Simulation summary

Q: What does r2SCAN+rVV10 give for Tl(OH)F2 (space group No. 160)?
A: The volume of the unit cell (hexagonal axes, Z = 3) is 197.2 Å³ and the volume per atom is 13.15 Å³.

Q: What does rVV10 give for GaGeSe (space group No. 166)?
A: The volume of the unit cell (hexagonal axes) is 457.6 Å³, the number of atoms in the cell is 18 and the volume per atom is 25.42 Å³.

Task: estimate the r2SCAN+D4 result for Cs2In2(Te4O10)(TeO3)2 (space group No. 2).
Answer: volume of the unit cell 468.5 Å³ and number of atoms in the cell 26

Task: estimate the DFT-PBEsol result for Au4Ag3Al (space group No. 123).
Answer: volume of the unit cell (Z = 1) 132.5 Å³

Task: estimate the PET-OMAD-S (machine-learned potential) result for W2O3Te3 (space group No. 65).
Answer: volume of the unit cell (Z = 2) 368.5 Å³ and volume per atom 23.03 Å³

Task: estimate the DFT-HSE06 result for Pb2Al2O5 (space group No. 5).
Answer: volume of the unit cell (Z = 2) 301.0 Å³

Task: estimate the DFT-PBEsol result for beta-Ag2Te (space group P21/c).
Answer: volume of the unit cell (Z = 4) 261.8 Å³

Task: estimate the DFT-PBEsol result for HfZr3C4 (space group Cmmm).
Answer: volume of the unit cell 201.7 Å³, number of atoms in the cell 16 and volume per atom 12.61 Å³

Q: What does DFT-PBE give for Ga2B2N3Sb (space group No. 38)?
A: The volume of the unit cell is 365.9 Å³ and the number of formula units Z is 2.

Task: estimate the MACE-MPA-0 (machine-learned potential) result for TiTaWPt (space group No. 99).
Answer: volume of the unit cell 65.66 Å³, number of atoms in the cell 4 and volume per atom 16.42 Å³

Task: estimate the SevenNet-l3i5+D3(BJ) (machine-learned potential) result for CdTe2O5 (space group No. 15).
Answer: volume of the unit cell 510.8 Å³, number of atoms in the cell 32 and volume per atom 15.96 Å³

Q: What does DFT-r2SCAN give for ordered AlP0.2As0.6Sb0.2 (space group No. 160)?
A: The volume of the unit cell (hexagonal axes) is 708.5 Å³, the number of atoms in the cell is 30 and the volume per atom is 23.62 Å³.

Task: estimate the DFT-r2SCAN result for ScPdAs (space group No. 62).
Answer: volume of the unit cell 205.0 Å³ and number of atoms in the cell 12

Q: What does DFT-r2SCAN give for Pb2ZrTiN4 (space group P4mm)?
A: The volume of the unit cell (8 atoms) is 123.4 Å³.

Q: What does DFT-r2SCAN give for MgTa3N4 (space group No. 51)?
A: The volume of the unit cell is 165.3 Å³ and the number of formula units Z is 2.

Q: What does DFT-r2SCAN give for MgNbO3 (space group No. 161)?
A: The volume of the unit cell (hexagonal axes, Z = 6) is 332.4 Å³ and the volume per atom is 11.08 Å³.